DFT results

r²SCAN+SOC gives hole carriers in zirconium thallium carbide MAX phase (remark: The undoped crystal's own electrons and holes change the coefficient by 10 μV/K or more up to 10²¹ per cm³ at 300 K, up to 10²¹ at 600 K and up to 10²¹ at 900 K, and the second set's often at heavier doping and lower temperature too. Those values hang on the overlap, and on giving electrons and holes the same relaxation time. r2SCAN can close a real gap. HSE06 gives these bands no gap) a thermopower at 300 K for a doping level of 1e+18 cm⁻³ of 10 μV K⁻¹, a thermopower at 300 K for a doping level of 1e+19 cm⁻³ of 10 μV K⁻¹, a thermopower at 300 K for a doping level of 1e+20 cm⁻³ of 11 μV K⁻¹ and a thermopower at 300 K for a doping level of 1e+21 cm⁻³ of 10 μV K⁻¹.